Simulation summary

| compound | theory | maximum absolute local magnetic moment on Mn (atomic-sphere integration) [Bohr magnetons] | maximum absolute local magnetic moment on V (atomic-sphere integration) [Bohr magnetons] |
|---|---|---|---|
| usovite-type Ba2CaMnV2F14 | HSE06 | 4.21 | 1.51 |